Calculated properties

| Crystal | Space group | Method | Result |
|---|---|---|---|
| GaInAu$_6$Ba$_2$ | C2/m, No. 12 | r2SCAN meta-GGA | energy above hull 67 meV/atom; cohesive energy 3.55 eV/atom; states at Fermi level 0.34 per eV per atom; unenhanced Sommerfeld coefficient 8.0 mJ/(mol K²); density 10.48 g/cm³; formation energy with spin-orbit coupling -0.557 eV/atom |
| β-Sn$_3$Co | - | r2SCAN meta-GGA | energy above hull 91 meV/atom; cohesive energy 3.54 eV/atom; states at Fermi level 0.31 per eV per atom; unenhanced Sommerfeld coefficient 2.88 mJ/(mol K²); density 8.19 g/cm³; formation energy with spin-orbit coupling 0.095 eV/atom |
| ZnNi$_9$Hf$_2$ | P4/mmm, No. 123 | r2SCAN meta-GGA | energy above hull 18 meV/atom; cohesive energy 5.03 eV/atom; states at Fermi level 0.42 per eV per atom; unenhanced Sommerfeld coefficient 11.8 mJ/(mol K²); density 10.9 g/cm³; formation energy with spin-orbit coupling -0.363 eV/atom |
| Ta3Nb4In | P4/mmm | r2SCAN meta-GGA | energy above hull 66 meV/atom; cohesive energy 6.49 eV/atom; states at Fermi level 1.01 per eV per atom; unenhanced Sommerfeld coefficient 19.12 mJ/(mol K²); density 11.6 g/cm³; formation energy with spin-orbit coupling 0.010 eV/atom |
| In$_3$Pt$_4$La$_2$Ge | P$\bar{4}$m2, No. 115 | r2SCAN meta-GGA | energy above hull 90 meV/atom; cohesive energy 5.04 eV/atom; states at Fermi level 0.55 per eV per atom; unenhanced Sommerfeld coefficient 13.0 mJ/(mol K²); density 11.05 g/cm³; formation energy with spin-orbit coupling -0.850 eV/atom |
| Rb2KCdF6 | P-1 | r2SCAN meta-GGA | energy above hull 19 meV/atom; cohesive energy 3.40 eV/atom; states at Fermi level 0.81 per eV per atom; unenhanced Sommerfeld coefficient 19.2 mJ/(mol K²); density 3.83 g/cm³ |
| AgCu$_4$Pd$_4$ | P$\bar{1}$, No. 2 | r2SCAN meta-GGA | energy above hull 47 meV/atom; cohesive energy 3.94 eV/atom; states at Fermi level 0.31 per eV per atom; unenhanced Sommerfeld coefficient 6.66 mJ/(mol K²); density 10.57 g/cm³ |
| Ce$_2$PCl$_2$ | P$\bar{3}$m1, No. 164 | r2SCAN+rVV10 | energy above hull 0.0 meV/atom; cohesive energy 5.21 eV/atom; states at Fermi level 0.42 per eV per atom; unenhanced Sommerfeld coefficient 5.00 mJ/(mol K²); density 4.58 g/cm³ |
| Cu$_2$CaBaSi$_2$ | P$\bar{3}$m1, No. 164 | r2SCAN meta-GGA | energy above hull 53 meV/atom; cohesive energy 3.90 eV/atom; states at Fermi level 0.69 per eV per atom; unenhanced Sommerfeld coefficient 9.78 mJ/(mol K²); density 4.44 g/cm³ |
| Sn$_6$Au$_2$Ir | Immm, No. 71 | r2SCAN meta-GGA | energy above hull 45 meV/atom; cohesive energy 3.84 eV/atom; states at Fermi level 0.44 per eV per atom; unenhanced Sommerfeld coefficient 9.27 mJ/(mol K²); density 10.04 g/cm³; formation energy with spin-orbit coupling -0.124 eV/atom |
| Bi$_2$Pd$_2$Sr | C2/m, No. 12 | r2SCAN+rVV10 | energy above hull 26 meV/atom; cohesive energy 3.80 eV/atom; states at Fermi level 0.40 per eV per atom; unenhanced Sommerfeld coefficient 4.70 mJ/(mol K²); density 9.31 g/cm³; formation energy with spin-orbit coupling -0.571 eV/atom |
| Y2Cu7In3 | P2/m | r2SCAN meta-GGA | energy above hull 68 meV/atom; cohesive energy 3.81 eV/atom; states at Fermi level 0.43 per eV per atom; unenhanced Sommerfeld coefficient 12.1 mJ/(mol K²); density 7.78 g/cm³ |